r2SCAN meta-GGA run on Fe3Al5 (space group P4/mmm) finished: cell volume = 97.66 Å³, number of atoms in the cell = 8